When Pt (space group P63/mmc) is calculated with PET-OMat-S (machine-learned potential), the unit cell volume (4 atoms) is 62.63 Å³ and the volume per atom is 15.66 Å³. We ran WC on Cd$_{2}$SeTe (space group P3m1) and found that its cell volume is 123.7 Å³ and its number of formula units Z is 1. When Cu$_{2}$As (space group P4/nmm) is calculated with mBEEF, the cell volume V (6 atoms) is 81.57 Å³. When Hf$_{3}$Mg$_{2}$Li$_{2}$B$_{10}$ (space group P3m1) is calculated with r²SCAN, the volume of the conventional unit cell is 187.7 Å³ and the number of atoms in the cell is 17. We ran PBE on iron tellurate (space group P4$_{2}$/mnm) and found that its unit cell volume (Z = 2) is 199.8 Å³. When EuLa$_{3}$O$_{4}$Cl$_{4}$ (space group Pmm2) is calculated with r²SCAN, the unit cell volume is 230.3 Å³, the number of atoms in the cell is 12 and the volume per atom is 19.19 Å³. We ran r²SCAN+rVV10 on bismuth sulfochloride (space group R$\bar{3}$m) and found that its volume of the conventional unit cell (hexagonal axes) is 470.3 Å³, its number of atoms in the cell is 18 and its volume per atom is 26.13 Å³. When Mo$_{3}$WCo$_{2}$Ta$_{3}$ (space group R3) is calculated with PBE, the conventional cell volume (hexagonal axes) is 423.0 Å³ and the number of atoms in the cell is 27. We ran r²SCAN+rVV10 on Bi$_{3}$BaSb (space group P$\bar{1}$) and found that its conventional cell volume (Z = 2) is 349.4 Å³. When MgCd5As2Cl6 (space group P-3m1) is calculated with r²SCAN+rVV10, the unit-cell volume is 361.6 Å³, the number of formula units Z is 1 and the volume per atom is 25.83 Å³. We ran MACE-MPA-0 (machine-learned potential) on CsLuO2 (space group R-3m) and found that its unit cell volume (hexagonal axes) is 214.3 Å³, its number of formula units Z is 3 and its volume per atom is 17.86 Å³. We ran PBEsol on Cd$_{3}$BeTe$_{4}$ (space group P3m1) and found that its volume of the unit cell is 248.6 Å³, its number of atoms in the cell is 8 and its volume per atom is 31.07 Å³. We ran PBE on CuScSe2 (space group I41/amd) and found that its volume of the unit cell is 318.5 Å³ and its number of atoms in the cell is 16. When Nb$_{2}$Ta$_{2}$Si$_{2}$C$_{3}$ (space group P6$_{3}$/mmc) is calculated with r²SCAN, the unit cell volume is 238.0 Å³, the number of formula units Z is 2 and the volume per atom is 13.22 Å³. When Cd$_{2}$YBaLi$_{3}$Sb$_{4}$ (space group P2$_{1}$/m) is calculated with r²SCAN, the cell volume V (Z = 2) is 589.6 Å³ and the volume per atom is 26.80 Å³. We ran r²SCAN+rVV10 on LiGeBO$_{4}$ (space group R$\bar{3}$) and found that its unit cell volume (hexagonal axes) is 1240 Å³ and its number of formula units Z is 18. We ran r²SCAN on SnCd$_{2}$SiAs$_{4}$ (space group I$\bar{4}$) and found that its unit-cell volume is 417.9 Å³, its number of formula units Z is 2 and its volume per atom is 26.12 Å³. When rhombohedral AlBiO$_{3}$ is calculated with PET-MAD-S 1.6 (machine-learned potential), the volume of the unit cell (hexagonal axes, Z = 6) is 332.2 Å³. We ran r²SCAN on B$_{5}$N$_{3}$As$_{2}$ (space group Cm) and found that its unit cell volume is 173.7 Å³ and its number of atoms in the cell is 20. We ran PET-OMat-S (machine-learned potential) on FeSi-type AlPd and found that its unit cell volume (8 atoms) is 117.8 Å³ and its volume per atom is 14.72 Å³. We ran HSE06 on CdK$_{2}$SiTe$_{4}$ (space group I$\bar{4}$2m) and found that its cell volume (16 atoms) is 544.3 Å³. We ran r²SCAN on SnMoO$_{4}$ (space group P2$_{1}$3) and found that its cell volume V (Z = 4) is 394.0 Å³. We ran r²SCAN on TaK$_{2}$Br$_{6}$ (space group Fm$\bar{3}$m) and found that its volume of the conventional unit cell is 1151 Å³ and its number of formula units Z is 4. When TaSi$_{4}$C$_{5}$ (space group R3m) is calculated with GFN1-xTB (tight binding), the conventional cell volume (hexagonal axes) is 353.3 Å³ and the number of formula units Z is 3. We ran r²SCAN-L on AgSrSi$_{3}$ (space group I4mm) and found that its unit cell volume is 199.0 Å³ and its number of formula units Z is 2. When MgRb$_{6}$S$_{4}$ (space group P6$_{3}$mc) is calculated with r²SCAN+rVV10, the unit cell volume is 719.6 Å³ and the number of atoms in the cell is 22. We ran LDA on wurtzite aluminum nitride (space group P6$_{3}$mc) and found that its volume of the unit cell (Z = 2) is 40.59 Å³. We ran r²SCAN on Ti8C6N (space group Fm-3m) and found that its volume of the conventional unit cell (Z = 4) is 639.0 Å³. We ran MACE-MPA-0 (machine-learned potential) on InTaS$_{2}$ (space group P$\bar{6}$m2) and found that its unit cell volume (Z = 1) is 87.18 Å³. When TiH$_{2}$Br$_{3}$ (space group P6$_{3}$/mmc) is calculated with r²SCAN+U+rVV10, the unit cell volume (Z = 2) is 291.6 Å³ and the volume per atom is 24.30 Å³. We ran PET-OMAD-S (machine-learned potential) on InTlCaBr$_{3}$Cl (space group Cm) and found that its cell volume is 457.2 Å³ and its number of formula units Z is 2. When hexagonal diamond tin (space group P6$_{3}$/mmc) is calculated with r²SCAN, the unit cell volume (4 atoms) is 141.4 Å³.